At the MPB, on r2SCAN with the gap of HSE06 level, YTiNbO6 in P21/c shows a shortest anomalous-dispersion wavelength λ_min of a waveguide of 590 nm.